Simulation summary

amorphous ZrO2, Zn on Zr's site, mean over sites by HSE (remark: this method missed its lab check; a learned potential made the glass; only 1 of 6 sites gave a value) -> vertical trap level above the valence band edge for q = -1 → 0 -0.01 eV, vertical defect level below E_c, charge state -1 to 0 5.15 eV
KNaTeCl6 (space group P312) by r2SCAN+rVV10 shifted to the HSE06 gap -> lowest photon energy with direct absorption coefficient α_dir ≥ 1 μm⁻¹ 3.87 eV, calculated absorption onset energy minus bandgap 0.05 eV, lowest photon energy with direct absorption coefficient α_dir ≥ 10 μm⁻¹ 3.93 eV, direct absorption coefficient at 589 nm 0.00 per μm, photovoltaic efficiency limit of a 0.5 μm film from direct optical transitions 0.1 %
TaCrPd6 (space group P4/mmm) by r²SCAN -> ⟨q_Bader⟩(Ta) 1.65 e, ⟨q_Bader⟩(Cr) 0.94 e, ⟨q_Bader⟩(Pd) -0.43 e
MnGeTe2 (space group R-3m) by r²SCAN -> max. atomic moment 4.42 μ_B, saturation magnetic polarisation J_s 0.00 T, energy of the lowest non-ferromagnetic order relative to the ferromagnetic state -30 meV per magnetic atom
HfMoTc2 (space group Fm-3m) by r²SCAN -> elastic shear modulus 116 GPa, elastic modulus (E) 300 GPa
K4Ru2OCl10 (space group I4/mmm) by r2SCAN+rVV10 -> bandgap pressure coefficient α_P -49.4 meV/GPa, calculated band-gap deformation potential dE_g/d ln V 1.03 eV, calculated change in the smallest direct energy gap per unit volumetric strain 0.98 eV, incompressibility K 20.8 GPa
melt-quenched amorphous (Al2O3)0.463(SiO2)0.374(K2O)0.163 by r2SCAN+rVV10 (remark: a learned potential made the glass; the cells have voids; this method failed its lab check; its conductivities tend to be low) -> Allen–Feldman κ at 600 K 1.00 W/mK
Sc2CuAl8 (space group P4/mmm) by r²SCAN -> formation energy -0.4 eV/atom
UNp2O6 (space group Immm) by r2SCAN+U -> formation energy relative to the convex hull 3 meV atom⁻¹, D_calc 11.04 g/cc
ordered GeTe0.4S1.6 (space group I-4) by r²SCAN -> K_0 20 GPa
TiNbCAs (space group P-3m1), (11-20) surface, 8.1 Å film by r²SCAN -> WF 4.2 eV
NdPS (space group Pnma), As substitutional on S, site 4c at 0.48 0.25 0.69 by HSE (remark: 4f levels left out) -> (0/1+) charge transition level above the VBM 0.26 eV, (0/1+) charge transition level below the CBM 0.50 eV, (1-/0) charge transition level above the VBM 0.49 eV, (1-/0) charge transition level below the CBM 0.27 eV
MgHfZn (space group P4/nmm) by LDA (remark: doubtful: it includes the strain energy of another functional's geometry) -> formation energy -0.1 eV/atom
CaCoPdGe2 (space group I-4m2) by r²SCAN -> elastic stiffness constant C11 161 GPa, elastic stiffness constant C12 42.8 GPa, elastic stiffness constant C13 68.5 GPa, elastic stiffness constant C33 157 GPa, elastic stiffness constant C44 51.0 GPa, elastic stiffness constant C66 44.2 GPa
Hf15WO32 (1 0 0) surface (space group Cm) by r²SCAN -> surface energy per unit area 1.3 J m-2
SnNb5Se8 (2 0 1) surface (space group C2/m), top layer Sn, then Se by r²SCAN -> WF 4.0 eV